Na3Y2RhO6 [C2/m] | r2SCAN shifted to the HSE06 gap | direct absorption onset at α = 1 μm⁻¹ 3.88 eV | calculated blueshift of the absorption onset from the bandgap 0.15 eV | direct absorption onset at α = 10 μm⁻¹ 4.00 eV | direct absorption coefficient at 589 nm 0.00 per μm | limiting efficiency of a 0.5-micrometre-thick solar cell based on the direct absorption spectrum 0.2 %
NaTl2Br3 [Immm] | r2SCAN+rVV10 shifted to the HSE06 gap | direct absorption onset at α = 1 μm⁻¹ 3.45 eV | calculated blueshift of the absorption onset from the bandgap 0.44 eV | direct absorption onset at α = 10 μm⁻¹ 4.09 eV | direct absorption coefficient at 589 nm 0.00 per μm | limiting efficiency of a 0.5-micrometre-thick solar cell based on the direct absorption spectrum 1.3 %
Yb3P6O6N8 [P-3] | r2SCAN shifted to the HSE06 gap | direct absorption onset at α = 1 μm⁻¹ 3.57 eV | calculated blueshift of the absorption onset from the bandgap 0.42 eV | direct absorption onset at α = 10 μm⁻¹ 4.75 eV | direct absorption coefficient at 589 nm 0.00 per μm | limiting efficiency of a 0.5-micrometre-thick solar cell based on the direct absorption spectrum 1.2 %
RbIO2Cl2 [Cmcm] | r2SCAN+rVV10 shifted to the HSE06 gap | direct absorption onset at α = 1 μm⁻¹ 4.52 eV | calculated blueshift of the absorption onset from the bandgap 0.01 eV | direct absorption onset at α = 10 μm⁻¹ 4.61 eV | direct absorption coefficient at 589 nm 0.00 per μm | limiting efficiency of a 0.5-micrometre-thick solar cell based on the direct absorption spectrum 0.0 %
MnTiF6·6H2O [R-3] | r2SCAN+U+rVV10 shifted to the HSE06 gap | direct absorption onset at α = 1 μm⁻¹ 3.19 eV | calculated blueshift of the absorption onset from the bandgap 0.01 eV | direct absorption onset at α = 10 μm⁻¹ 7.30 eV | direct absorption coefficient at 589 nm 0.00 per μm | limiting efficiency of a 0.5-micrometre-thick solar cell based on the direct absorption spectrum 0.8 %
CsRb2TeF [P4/mmm] | r2SCAN+rVV10 shifted to the HSE06 gap | direct absorption onset at α = 1 μm⁻¹ 3.09 eV | calculated blueshift of the absorption onset from the bandgap 0.13 eV | direct absorption onset at α = 10 μm⁻¹ 3.68 eV | direct absorption coefficient at 589 nm 0.00 per μm | limiting efficiency of a 0.5-micrometre-thick solar cell based on the direct absorption spectrum 4.0 %
ordered Mg0.25Cd0.75Cl2 [R-3m] | r2SCAN+rVV10 shifted to the HSE06 gap | direct absorption onset at α = 1 μm⁻¹ 5.35 eV | calculated blueshift of the absorption onset from the bandgap 0.25 eV | direct absorption onset at α = 10 μm⁻¹ 6.05 eV | direct absorption coefficient at 589 nm 0.00 per μm | limiting efficiency of a 0.5-micrometre-thick solar cell based on the direct absorption spectrum 0.0 %
LuBiO3 [Pnma] | r2SCAN shifted to the HSE06 gap | direct absorption onset at α = 1 μm⁻¹ 4.28 eV | calculated blueshift of the absorption onset from the bandgap 0.32 eV | direct absorption onset at α = 10 μm⁻¹ 4.48 eV | direct absorption coefficient at 589 nm 0.00 per μm | limiting efficiency of a 0.5-micrometre-thick solar cell based on the direct absorption spectrum 0.0 %
Pb2MnPuO6 [C2/m] | r2SCAN+U shifted to the HSE06 gap | direct absorption onset at α = 1 μm⁻¹ 2.84 eV | calculated blueshift of the absorption onset from the bandgap 0.12 eV | direct absorption onset at α = 10 μm⁻¹ 3.25 eV | direct absorption coefficient at 589 nm 0.00 per μm | limiting efficiency of a 0.5-micrometre-thick solar cell based on the direct absorption spectrum 6.3 %
C12H14Br2CuN2 [P21/c] | r2SCAN+rVV10 shifted to the HSE06 gap | direct absorption onset at α = 1 μm⁻¹ 2.90 eV | calculated blueshift of the absorption onset from the bandgap 0.01 eV | direct absorption onset at α = 10 μm⁻¹ 4.42 eV | direct absorption coefficient at 589 nm 0.00 per μm | limiting efficiency of a 0.5-micrometre-thick solar cell based on the direct absorption spectrum 2.5 %
Sr2ZnWO6 (strontium zinc tungstate) [P21/c] | r2SCAN shifted to the HSE06 gap | direct absorption onset at α = 1 μm⁻¹ 4.80 eV | calculated blueshift of the absorption onset from the bandgap 0.20 eV | direct absorption onset at α = 10 μm⁻¹ 4.91 eV | direct absorption coefficient at 589 nm 0.00 per μm | limiting efficiency of a 0.5-micrometre-thick solar cell based on the direct absorption spectrum 0.0 %
PbHfBr6 [C2/m] | r2SCAN shifted to the HSE06 gap + SOC | direct absorption onset at α = 1 μm⁻¹ 3.27 eV | calculated blueshift of the absorption onset from the bandgap 0.00 eV | direct absorption onset at α = 10 μm⁻¹ 3.46 eV | direct absorption coefficient at 589 nm 0.00 per μm | limiting efficiency of a 0.5-micrometre-thick solar cell based on the direct absorption spectrum 2.4 %